Computed values

trigonal Hg<sub>3</sub>SnO<sub>2</sub>F<sub>6</sub> (P-3m1, No. 164); HSE06 hybrid DFT; calculated band gap 3.39 eV